At the r2SCAN with HSE06 band edges level, the Nd(Sc) defect in Sc₂O₂S (space group #194) (optimal growth conditions for forming the defect) shows a formation energy with Fermi level at valence band top (charge 0) of 1.10 eV.
At the r2SCAN+rVV10 level, AgHF₅ (space group #2) shows a volume of 11.9 Å³/atom.